First-principles data

When L12 Pd$_3$Sn (Pm-3m, cubic) is calculated with r2SCAN, the Raman scattering efficiency of the most intense mode is 0 ×10⁻⁹ per cm per sr and the total Raman efficiency S$_{tot}$ is 0 ×10⁻⁹ per cm per sr.